Task: estimate the PBEsol+DMFT result for MnFe3Se4 (P-42m).
Answer: Sommerfeld coefficient γ 98.88 mJ/(mol K²)